First-principles data

In4Te3 in Pnnm, orthorhombic by r²SCAN+rVV10 => conventional cell volume (Z = 4) 898.8 Å³